{"compound": "Cu4InSn2Sb", "space_group": "I4/mmm", "method": "vdW-DF2", "unit cell volume [Å³]": 371.0, "number of formula units Z": 2}
{"compound": "BiScHf2O8", "space_group": "P2", "method": "PBEsol", "unit cell volume [Å³]": 148.2, "number of atoms in the cell": 12, "volume per atom [Å³]": 12.35}
{"compound": "MoIr3Si5", "space_group": "P3m1", "method": "mBEEF", "unit-cell volume [Å³]": 138.7, "number of atoms in the cell": 9}
{"compound": "ThCO4", "space_group": "I4_1/amd", "method": "r2SCAN", "volume of the unit cell (24 atoms) [Å³]": 279.8, "volume per atom [Å³]": 11.66}
{"compound": "Na3CaTbMo4O16", "space_group": "P-1", "method": "r2SCAN", "cell volume V (50 atoms) [Å³]": 750.0}
{"compound": "low-temperature LaIr2Si2", "method": "PBE", "cell volume V [Å³]": 177.9, "number of formula units Z": 2}
{"compound": "HfOTe", "space_group": "P3m1", "method": "rev-vdW-DF2", "volume of the unit cell (3 atoms) [Å³]": 59.24}
{"compound": "B19 Ti2NiCu", "space_group": "Pmm2", "method": "r2SCAN", "conventional cell volume [Å³]": 54.64, "number of atoms in the cell": 4}
{"compound": "WReSe4", "space_group": "P-6m2", "method": "PBE+D3(BJ)", "volume of the conventional unit cell [Å³]": 117.8, "number of atoms in the cell": 6}
{"compound": "Ca2Pt4Ga3Sn", "space_group": "P-4m2", "method": "r2SCAN", "conventional cell volume (Z = 1) [Å³]": 193.5}
{"compound": "wolframite-type InTaO4", "method": "PET-OMAD-S (machine-learned potential)", "volume of the unit cell [Å³]": 145.0, "number of atoms in the cell": 12, "volume per atom [Å³]": 12.09}
{"compound": "Sr(N3)2", "space_group": "Fddd", "method": "r2SCANh", "volume of the unit cell [Å³]": 832.7, "number of atoms in the cell": 56}
{"compound": "δ′-NbN", "space_group": "P63/mmc", "method": "PBE", "unit-cell volume (4 atoms) [Å³]": 43.70}
{"compound": "Nb3NiMo4", "space_group": "P4/mmm", "method": "PET-OMat-S (machine-learned potential)", "unit cell volume [Å³]": 128.6, "number of atoms in the cell": 8}
{"compound": "AgNiCoO4", "space_group": "P2_1/m", "method": "HSEsol", "volume of the conventional unit cell [Å³]": 315.3, "number of atoms in the cell": 28}
{"compound": "CuMnSb", "space_group": "I-4m2", "method": "PET-OMat-S (machine-learned potential)", "volume of the unit cell [Å³]": 113.8, "number of atoms in the cell": 6}
{"compound": "Ti3Rh2Ag", "space_group": "P4/mmm", "method": "rev-vdW-DF2", "cell volume V (Z = 1) [Å³]": 92.81, "volume per atom [Å³]": 15.47}
{"compound": "Al2GeO5", "space_group": "I4_1/amd", "method": "HSE06", "unit cell volume [Å³]": 341.4, "number of formula units Z": 4, "volume per atom [Å³]": 10.67}
{"compound": "ordered In0.2Al0.8Sb0.8As0.2", "space_group": "I-4", "method": "r2SCAN", "unit cell volume (20 atoms) [Å³]": 580.2}
{"compound": "YAuSTe", "space_group": "R-3m", "method": "rev-vdW-DF2", "unit cell volume (hexagonal axes, Z = 6) [Å³]": 637.3}
{"compound": "Hf2ZrVN4", "space_group": "P-6m2", "method": "PBEsol", "conventional cell volume [Å³]": 86.20, "number of formula units Z": 1, "volume per atom [Å³]": 10.78}
{"compound": "Y2ScGaN4", "space_group": "Cmmm", "method": "LDA", "unit cell volume [Å³]": 196.4, "number of formula units Z": 2}
{"compound": "LaCu3S3", "space_group": "Cmcm", "method": "PBE", "unit cell volume [Å³]": 508.5, "number of formula units Z": 4, "volume per atom [Å³]": 18.16}
{"compound": "KH3P2O6", "space_group": "P21/c", "method": "r2SCAN", "unit cell volume [Å³]": 609.6, "number of atoms in the cell": 48}